CdZnO₂ in I4̄2d, #122 by HSE06 → cell volume 222.9 Å³, number of formula units Z 4, volume per atom 13.93 Å³
Sc4HfZr3Ir4Co4 in P-43m by PET-OMat-S (machine-learned potential) → unit cell volume 268.4 Å³, number of atoms in the cell 16
Ca₄TlPb₃ in Im3̄m, #229 by r2SCAN → unit cell volume (16 atoms) 476.8 Å³, volume per atom 29.80 Å³
Cu₈Ti₁₅WO₄₀ in P1, #1 by r2SCAN → unit-cell volume (Z = 1) 682.9 Å³, volume per atom 10.67 Å³
Cs₂UO₄ in I4/mmm, #139 by GAM → cell volume V (14 atoms) 303.8 Å³
K₂Na₂CuPdS₄ in Cm, #8 by PET-OMAD-S (machine-learned potential) → unit cell volume 434.9 Å³, number of formula units Z 2, volume per atom 21.74 Å³
Sm₄AsS₃ in C2/m, #12 by r2SCAN → unit cell volume 377.9 Å³, number of atoms in the cell 16
CdPtF₆ in R3̄, #148 by r2SCAN → unit-cell volume (hexagonal axes, Z = 3) 331.2 Å³
Na₃AuO₃ in P4₂/mnm, #136 by r2SCAN → volume of the conventional unit cell 394.8 Å³, number of atoms in the cell 28, volume per atom 14.10 Å³
Pb₂FeOsO₆ in I4mm, #107 by HSE06 → cell volume V 260.4 Å³, number of formula units Z 2
Ga₂AlP₃ in P3m1, #156 by LDA → cell volume (12 atoms) 240.9 Å³
NaLiS in P4/nmm, #129 by r2SCAN → cell volume V (6 atoms) 103.9 Å³
MoRhNi in P6₃/mmc, #194 by PET-OMat-S (machine-learned potential) → volume of the unit cell (Z = 2) 81.14 Å³
KZnMnF₆ in Fddd, #70 by r2SCAN → cell volume V 1989 Å³, number of formula units Z 16
NbAs₂ in C2/m, #12 by PBEsol → unit cell volume 212.4 Å³, number of atoms in the cell 12
Sc₂Ru₃Sn in P3̄m1, #164 by PBEsol → conventional cell volume (Z = 1) 95.40 Å³
CoRuNi2 in C2/m by PBE → unit-cell volume (8 atoms) 93.55 Å³, volume per atom 11.69 Å³
RuIrCo₂ in P4/mmm, #123 by PET-OMat-S (machine-learned potential) → unit cell volume 49.56 Å³, number of atoms in the cell 4, volume per atom 12.39 Å³
LuSb2O4Cl in P4/mmm by PBEsol → volume of the conventional unit cell (8 atoms) 119.5 Å³, volume per atom 14.94 Å³
C₁₇H₁₈N₂O₂ in P1̄, #2 by r2SCAN+rVV10 → cell volume (78 atoms) 687.2 Å³
LaPrI₆ in Amm2, #38 by r2SCAN+rVV10 → cell volume (Z = 2) 619.5 Å³
Be2ZnSe3 in Cc by PET-OMAD-S (machine-learned potential) → cell volume 445.0 Å³, number of formula units Z 4, volume per atom 18.54 Å³
Ru₃Rh₅ in Pmm2, #25 by MACE-MPA-0 (machine-learned potential) → cell volume V (8 atoms) 111.5 Å³, volume per atom 13.94 Å³
ZrAgGe in P4/nmm by PBEsol → cell volume V (6 atoms) 107.4 Å³